When C11H21AuCl4N2 [Cmc21] is calculated with r2SCAN+rVV10, the unit-cell volume is 1640 Å³, the number of atoms in the cell is 156 and the volume per atom is 10.51 Å³. When K2HgO2 [I4/mmm] is calculated with r2SCAN, the unit-cell volume (Z = 2) is 212.1 Å³. When Ba2PtPuO6 [C2/m] is calculated with r2SCAN+U, the unit-cell volume is 331.4 Å³ and the number of formula units Z is 2. When GeBiSbTe4 [R3m] is calculated with rev-vdW-DF2, the unit-cell volume (hexagonal axes, 21 atoms) is 667.2 Å³. We ran PET-MAD-S 1.6 (machine-learned potential) on Ta4NbC5 [P-6m2] and found that its unit-cell volume is 116.0 Å³ and its number of formula units Z is 1. We ran PBE on TaIrCo2 [P4/mmm] and found that its unit-cell volume (Z = 1) is 52.46 Å³. When ε-FeSi [P213] is calculated with RPBE, the unit-cell volume is 89.41 Å³, the number of atoms in the cell is 8 and the volume per atom is 11.18 Å³. We ran r2SCAN on LaCd2 [P6/mmm] and found that its unit-cell volume (3 atoms) is 80.20 Å³. We ran r2SCAN on PbNd6Ge2S14 [P3] and found that its unit-cell volume is 539.4 Å³, its number of atoms in the cell is 23 and its volume per atom is 23.45 Å³. When Ti2BTe [R-3m] is calculated with HSE06, the unit-cell volume (hexagonal axes, 12 atoms) is 191.6 Å³ and the volume per atom is 15.96 Å³. We ran r2SCAN on Mg3Y2La [P4/mmm] and found that its unit-cell volume is 173.7 Å³ and its number of formula units Z is 1. We ran r2SCAN on Mg36FeIr17 [P4/mmm] and found that its unit-cell volume (54 atoms) is 901.3 Å³. We ran LDA on Cr7Ge [Pm-3] and found that its unit-cell volume is 89.47 Å³ and its number of formula units Z is 1. When YAl3N4 [Pm-3m] is calculated with SevenNet-0 (machine-learned potential), the unit-cell volume is 86.48 Å³ and the number of formula units Z is 1. When Ta3Nb2C5 [C2/m] is calculated with PET-OMat-S (machine-learned potential), the unit-cell volume is 226.2 Å³ and the number of formula units Z is 2. We ran r2SCANh on LuTaO4 [P21/m] and found that its unit-cell volume is 118.6 Å³, its number of formula units Z is 2 and its volume per atom is 9.880 Å³.